DFT results

compound & symmetry & method & result \\
\hline
In$_{6}$AlGa$_{3}$P$_{10}$ & Pm & SOGGA & cell volume V 460.2 Å³; number of formula units Z 1; volume per atom 23.01 Å³ \\
In$_{6}$GaAlN$_{8}$ & P3m1 & DFT (PBEsol) & cell volume V 227.4 Å³; number of formula units Z 1 \\
Sr$_{2}$YScNi$_{4}$Zn$_{2}$ & C222 & r2SCAN+rVV10 & cell volume V 390.4 Å³; number of formula units Z 2 \\
TiNbCo$_{2}$Cu & Cmmm & PET-OMat-S (machine-learned potential) & cell volume V (20 atoms) 275.6 Å³ \\